Simulation summary

1. Dy4Co3Ga16 in P4/mmm: r²SCAN real permittivity ε′ at 633 nm 5.6, imaginary part of the relative permittivity at 633 nm 31
2. Ga4LaNb2 in I4/mmm: r²SCAN real permittivity ε′ at 633 nm 11, imaginary part of the relative permittivity at 633 nm 20
3. CoRhSb2 in P-3m1: r²SCAN real permittivity ε′ at 633 nm -2.9, imaginary part of the relative permittivity at 633 nm 15
4. Mn4FeRh5 in P4/mmm: r²SCAN real permittivity ε′ at 633 nm -1.4, imaginary part of the relative permittivity at 633 nm 22
5. Pd8Ta in I4/mmm: r²SCAN real permittivity ε′ at 633 nm -1.3, imaginary part of the relative permittivity at 633 nm 27
6. AuS5Y6 in C2/m: r²SCAN real permittivity ε′ at 633 nm -7.7, imaginary part of the relative permittivity at 633 nm 12
7. Ag2Ba3Mg in P4/mmm: r²SCAN real permittivity ε′ at 633 nm 3.5, imaginary part of the relative permittivity at 633 nm 7.8
8. LaMg2Sc in P4/mmm: r²SCAN real permittivity ε′ at 633 nm -10, imaginary part of the relative permittivity at 633 nm 19
9. AlNb4Ta in C2/m: r²SCAN real permittivity ε′ at 633 nm -7.6, imaginary part of the relative permittivity at 633 nm 28
10. PtAsSe4 in C2/m: r2SCAN+rVV10 real permittivity ε′ at 633 nm 12, imaginary part of the relative permittivity at 633 nm 14
11. AgCd2F8Tl in Pmmm: r²SCAN real permittivity ε′ at 633 nm 2.9, imaginary part of the relative permittivity at 633 nm 0.19
12. CaCu2In5 in Immm: r²SCAN real permittivity ε′ at 633 nm -22, imaginary part of the relative permittivity at 633 nm 32
13. MgPdSc in Cmcm: r²SCAN real permittivity ε′ at 633 nm -4.2, imaginary part of the relative permittivity at 633 nm 11
14. CoP2Zr6 in P-62m: r²SCAN real permittivity ε′ at 633 nm -0.50, imaginary part of the relative permittivity at 633 nm 20
15. BiIn6 in R-3: r²SCAN real permittivity ε′ at 633 nm -35, imaginary part of the relative permittivity at 633 nm 21
16. HRhSiTh in P4/nmm: r²SCAN real permittivity ε′ at 633 nm 6.7, imaginary part of the relative permittivity at 633 nm 18
17. Au3In7La in R-3c: r²SCAN real permittivity ε′ at 633 nm -12, imaginary part of the relative permittivity at 633 nm 29
18. BMoW in Fmmm: r²SCAN real permittivity ε′ at 633 nm 6.0, imaginary part of the relative permittivity at 633 nm 23
19. ScZrPd in Cmcm: r²SCAN real permittivity ε′ at 633 nm -5.8, imaginary part of the relative permittivity at 633 nm 22
20. Co2Hf2Nb in Immm: r²SCAN real permittivity ε′ at 633 nm -3.4, imaginary part of the relative permittivity at 633 nm 29
21. AlMnSc2 in P4/mmm: r²SCAN real permittivity ε′ at 633 nm 2.0, imaginary part of the relative permittivity at 633 nm 15
22. Au8BiIn2 in P-1: r²SCAN real permittivity ε′ at 633 nm -18, imaginary part of the relative permittivity at 633 nm 19
23. B2NbRu5Zr2 in P4/mbm: r²SCAN real permittivity ε′ at 633 nm 21, imaginary part of the relative permittivity at 633 nm 30
24. Ba5La3Te8 in R-3m: r2SCAN+rVV10 real permittivity ε′ at 633 nm 3.5, imaginary part of the relative permittivity at 633 nm 0.83